| formula | symmetry | theory | unit cell volume [Å³] | number of atoms in the cell |
|---|---|---|---|---|
| In3GaAl4N2P6 | Cm | r2SCAN | 636.1 | 32 |